Calculated properties

compound, symmetry, method, result
cubic strontium nickelate, -, r2SCAN, unit-cell volume 54.75 Å³; number of atoms in the cell 5
ZrNbS₃, P1, r²SCAN+rVV10, unit-cell volume 190.3 Å³; number of atoms in the cell 10
Ca₄Sn₂TeSe₅, C2/m, r2SCAN, unit-cell volume 669.0 Å³; number of formula units Z 2
A15 Mo3Ge, Pm-3n, PET-OMAD-S (machine-learned potential), unit-cell volume 118.0 Å³; number of formula units Z 2
Rb₂AsCl₅, I4mm, r²SCAN+rVV10, unit-cell volume 478.4 Å³; number of formula units Z 2
Pb₂SeTe, R-3m, LDA, "unit-cell volume (hexagonal axes, 12 atoms) 365.5 Å³"
ScCr₆Si₆, P6/mmm, r2SCAN, unit-cell volume 166.7 Å³; number of atoms in the cell 13
MgZn₃Te₄, R3m, HSE06, unit-cell volume (hexagonal axes) 723.7 Å³; number of formula units Z 3
BaMg₃Ga₂Ge₂O₁₀Cl₂, C2, HSE06, unit-cell volume (Z = 2) 558.8 Å³; volume per atom 13.97 Å³
NbTa3O8, P2/m, PBE, unit-cell volume 144.2 Å³; number of formula units Z 1
Na₂AuInP₂, P-4m2, MS2, unit-cell volume (Z = 1) 124.7 Å³
HfNiP, P-6m2, rev-vdW-DF2, unit-cell volume (3 atoms) 42.99 Å³
SnPO₃Cl₃, P-1, r2SCAN, unit-cell volume (64 atoms) 1642 Å³
TiCoBi, F-43m, PBEsol, unit-cell volume (12 atoms) 210.5 Å³; volume per atom 17.54 Å³
MgSe, Cmc21, PET-OMAD-S (machine-learned potential), unit-cell volume (Z = 4) 209.2 Å³
CoAuAgSn₂, P3m1, r2SCAN, unit-cell volume (Z = 1) 95.24 Å³
LaPt₂Si₂, I4/mmm, r2SCAN, unit-cell volume (Z = 2) 183.6 Å³
LiSb₃O₄Br₂, Amm2, PBEsol, unit-cell volume (Z = 2) 343.0 Å³
Mo₂AsP, Pmn2₁, PET-MAD-S 1.6 (machine-learned potential), unit-cell volume 123.4 Å³; number of formula units Z 2; volume per atom 15.43 Å³
cesium tin fluoride, Pm-3m, r2SCAN, unit-cell volume (5 atoms) 106.1 Å³
ZnSnWO6, P-31c, PBEsol, unit-cell volume (18 atoms) 202.3 Å³
RbAmO₂F₂, R-3m, r2SCAN, unit-cell volume (hexagonal axes) 313.0 Å³; number of atoms in the cell 18
Pd₉Cu₂Ag, P4/mmm, r2SCAN, unit-cell volume (Z = 1) 174.8 Å³; volume per atom 14.57 Å³
Ba₅Zn₃Cd₃, P-6m2, r2SCAN, unit-cell volume 372.5 Å³; number of atoms in the cell 11